r2SCAN+rVV10 run on a-(ZnO)0.658(Ga2O3)0.228(In2O3)0.114 (remark: a learned potential made the glass) finished: dens. = 5.663 g/cm3, elastic modulus (E) = 99.981 GPa, mean number of nearest neighbours around a cation = 4.567, average distance between bonded atoms = 1.994 Å, energy of formation from the elements = -1.756 eV per atom
r²SCAN run on O4SnTi (space group Pmc21) finished: crystallographic density D_x = 5.13 g/cm3, cohesive energy E_c = 5.69 eV per atom
r2SCAN+rVV10 run on a-(B2O3)0.213(Al2O3)0.206(GeO2)0.411(SiO2)0.17 (remark: a learned potential made the glass) finished: dens. = 2.915 g/cm3, elastic modulus (E) = 65.313 GPa, mean number of nearest neighbours around a cation = 3.897, average distance between bonded atoms = 1.658 Å, energy of formation from the elements = -2.475 eV per atom
r²SCAN run on AlSi (space group F-43m) finished: crystallographic density D_x = 1.96 g/cm3, formation energy ΔE_cp relative to the most competing phases = 451 meV/atom, cohesive energy E_c = 3.68 eV per atom, D(E_F) = 0.66 per eV per atom